formula & symmetry & theory & ΔEf [eV per atom] \\
\hline
Ti2Na2TeO8 & P43212, no. 96 & r2SCAN+rVV10 & -2.40 \\